Simulation summary

crystal	space group	functional	remark	magnetic moment per formula unit [μB]
LuScPtB3C3Bi	R3	r2SCAN	-	0.00
ScTi3Sb4	R-3m	r2SCAN+rVV10	the magnetic order is undecided	0.00
FePtMn2	F-43m	PBE	another spin order may be lower	7.59
Li5Ga4	P-3m1	r2SCAN	-	0.00
NaSi	C2/c	r2SCAN+rVV10	-	0.00
ScSb	P63/mmc	r2SCAN+rVV10	-	0.00
Mn2Cu2N	P4/mmm	PBEsol+SOC	another spin order may be lower	6.8
AlNbIrTe5	C2/m	r2SCAN+rVV10	-	0.00
AgNi5	Cmmm	PBEsol	another spin order may be lower	2.66
Cu3Au-type PtNi3	-	WC	-	2.48
Ga4SnSb2Te	I-42m	r2SCAN+rVV10	-	0.00
haydeeite (Cu3Mg(OH)6Cl2)	-	PBE	in its own antiferromagnetic order	0.00
cubic Laves phase TaCo2	-	r2SCAN	-	3.13
Cs2RbRuCl6	Fm-3m	r2SCAN+rVV10	-	1.0
La6Fe9Al4As	I4/mcm	r2SCAN	the magnetic order is undecided	0.00
V2O3(OH)	Pm	r2SCAN+U+rVV10	-	3.00
Ba12Sr4Ca7Mo8O45(BO3)	P1	HSE06	the magnetic order is undecided	1.00
MoVSe4	P-6m2	r2SCAN+rVV10	-	0.99
YNiF5	C2/c	r2SCAN+U	-	0.00
EuMg2Sb2	P-3m1	PBEsol	-	7.0
MnBAsO	Pmc21	PBEsol+U	-	0.00
LiNbO3-type GaFeO3	-	r2SCAN	not the ground state	5.0
orthorhombic Mo4O11	Pnma	HSE06	-	0.33
Ba2ScO4	I4/mmm	r2SCAN	the magnetic order is undecided	1.00